According to PBEsol+DMFT, Nb1 O6 Pb2 Sn1 (#160) has a γ of 12.82 mJ/(mol K²). At the DFT-r2SCAN level, Mo2NiRh6 (C2/m) shows a distance to the convex hull of 77 meV atom⁻¹, a crystal binding energy relative to isolated atoms of 5.55 eV atom⁻¹, an electronic DOS g(E$_{F}$) of 0.95 per eV per atom, a band-structure Sommerfeld coefficient γ$_{band}$ of 20.16 mJ/(mol K²) and a crystal density of 11.68 g/cm³. According to r2SCAN+rVV10, Au3 Ba7 Sr1 (#8) has a distance to the convex hull of 19 meV atom⁻¹, a crystal binding energy relative to isolated atoms of 3.05 eV atom⁻¹, an electronic DOS g(E$_{F}$) of 0.72 per eV per atom, a band-structure Sommerfeld coefficient γ$_{band}$ of 18.7 mJ/(mol K²), a crystal density of 4.87 g/cm³ and a ΔE$_{f}$ with SOC of -0.418 eV atom⁻¹. At the DFT-r2SCAN level, Mg3 Sc1 Zn4 (#139) shows a distance to the convex hull of 49 meV atom⁻¹, a crystal binding energy relative to isolated atoms of 2.06 eV atom⁻¹, an electronic DOS g(E$_{F}$) of 0.37 per eV per atom, a band-structure Sommerfeld coefficient γ$_{band}$ of 7.04 mJ/(mol K²) and a crystal density of 4.49 g/cm³. According to DFT-r2SCAN, Ga6 Sc5 Zr5 (#38) has a distance to the convex hull of 16 meV atom⁻¹, a crystal binding energy relative to isolated atoms of 4.68 eV atom⁻¹, an electronic DOS g(E$_{F}$) of 0.73 per eV per atom, a band-structure Sommerfeld coefficient γ$_{band}$ of 27.5 mJ/(mol K²) and a crystal density of 5.58 g/cm³. At the PBEsol+DMFT level, Co3 Ga1 (#221) (+2% biaxial strain parallel to (001)) shows a γ of 50.84 mJ/(mol K²). According to r2SCAN, harmonic, L12 TiNi$_{3}$ (#221) (element: Ni) has a high-to-low edge ratio of the lowest-lying vibrational band gap at the r2SCAN level (1 if no gap opens) of 1, a zero-point energy (r2SCAN) of 39.4 meV atom⁻¹, a r2SCAN phonon entropy S$_{ph}$(298 K) of 105.6 J/(mol K), a centroid of the Ni-projected phonon DOS calculated with r2SCAN of 206 1/cm, a nickel mean force constant ⟨F⟩ calculated with r2SCAN of 155 N/m and a one-dimensional root-mean-square displacement of nickel at 0 K from r2SCAN of 0.0389 Å. Experiment gives TiNi3 (P63/mmc) a standard entropy of 104.6 J/(mol K) (298 K). At the DFT-r2SCAN level, RhPd2PtGa2 (Pmc21) shows a distance to the convex hull of 3 meV atom⁻¹, a crystal binding energy relative to isolated atoms of 4.77 eV atom⁻¹, an electronic DOS g(E$_{F}$) of 0.38 per eV per atom, a band-structure Sommerfeld coefficient γ$_{band}$ of 5.34 mJ/(mol K²), a crystal density of 12.46 g/cm³ and a ΔE$_{f}$ with SOC of -0.589 eV atom⁻¹.